Compound	Symmetry	Functional	Result
TlBa6Sr6O26	P-1, No. 2	DFT-r2SCAN	cell volume V (78 atoms) 1239 Å³
RuSeTe	P213, No. 198	DFT-r2SCAN	cell volume V (Z = 4) 240.0 Å³